Calculated properties

compound, space group, functional, result
cubic Ni3SnN, Pm-3m, DFT (r2SCAN), density 8.87 g/cm3; decomposition energy (negative if stable) 103 meV/atom; atomization energy per atom 4.41 eV/atom; density of states at the Fermi level 0.73 per eV per atom
tetragonal Ca5NiPd2N2, P4/mmm, DFT (r2SCAN), density 4.33 g/cm3; decomposition energy (negative if stable) 49 meV/atom; atomization energy per atom 4.00 eV/atom; density of states at the Fermi level 0.26 per eV per atom
monoclinic ordered ScTe0.125Se0.875, C2/m, DFT (r2SCAN), density 5.101 g/cm3; mean nearest-neighbour distance 2.714 Å; lattice constant a 26.96 Å; cell length b 3.856 Å; c lattice constant 6.726 Å; conventional unit-cell parameter β 104.4 °
cubic Fe2CrAl, Fm-3m, DFT (r2SCAN), density 6.59 g/cm3; decomposition energy (negative if stable) 174 meV/atom; atomization energy per atom 4.10 eV/atom; density of states at the Fermi level 0.61 per eV per atom